Compound  Symmetry  Theory  Result
TlCu2VO5  P4mm  r2SCAN+U+rVV10  exfoliation energy 22.0 meV Å⁻²; E_exf (no vdW term) 7.4 meV Å⁻²
Ta2PTe2  R-3m  r2SCAN+rVV10  exfoliation energy 21.4 meV Å⁻²; layer exfoliation energy (ΔE_exf) 50 meV per atom; exfoliation energy relative to a lower-energy bulk stacking 24.6 meV Å⁻²; single-layer electronic density of states at the Fermi energy 0.36 per eV per atom; work function of the layer 4.44 eV
trigonal PbTe2  P-3m1  vdW-DF3-opt2  exfoliation energy 49.2 meV Å⁻²
monoclinic SnTe2S6  C2/m  r2SCAN+rVV10  exfoliation energy 16.9 meV Å⁻²; layer exfoliation energy (ΔE_exf) 70 meV per atom; single-layer ionisation potential 6.09 eV
ZnIn2TeS3  P2/m  r2SCAN+rVV10  exfoliation energy 17.0 meV Å⁻²; layer exfoliation energy (ΔE_exf) 33 meV per atom; single-layer ionisation potential 5.87 eV; monolayer EA 4.49 eV
Ti3TaSe8  R-3m  r2SCAN+rVV10  exfoliation energy 20.2 meV Å⁻²; layer exfoliation energy (ΔE_exf) 73 meV per atom; exfoliation energy relative to a lower-energy bulk stacking 22.7 meV Å⁻²; single-layer electronic density of states at the Fermi energy 0.47 per eV per atom; work function of the layer 5.25 eV
rhombohedral Ge3Te4  R-3m  r2SCAN+D4  exfoliation energy 18.7 meV Å⁻²
Mn2Ga2S5  P-3m1  r2SCAN+rVV10  exfoliation energy 16.3 meV Å⁻²; layer exfoliation energy (ΔE_exf) 21 meV per atom; single-layer ionisation potential 4.68 eV; monolayer EA 3.75 eV
trigonal Ca2SeBr2  P-3m1  r2SCAN+rVV10  exfoliation energy 11.2 meV Å⁻²; layer exfoliation energy (ΔE_exf) 34 meV per atom; single-layer ionisation potential 7.02 eV; monolayer EA 3.29 eV
rhombohedral Sr2Ni2Ge  R-3m  r2SCAN+rVV10  exfoliation energy 50.0 meV Å⁻²; layer exfoliation energy (ΔE_exf) 145 meV per atom; exfoliation energy relative to a lower-energy bulk stacking 57.8 meV Å⁻²; single-layer electronic density of states at the Fermi energy 0.72 per eV per atom; work function of the layer 3.24 eV
monoclinic FeNb3Se8S2  Pm  r2SCAN+rVV10  exfoliation energy 25.1 meV Å⁻²; layer exfoliation energy (ΔE_exf) 65 meV per atom; single-layer electronic density of states at the Fermi energy 0.27 per eV per atom; ΔV_vac across the monolayer 0.04 eV; monolayer total magnetic moment 2.01 μB per formula unit
monoclinic CrTaSe5  P21/m  r2SCAN+rVV10  exfoliation energy 27.71 meV Å⁻²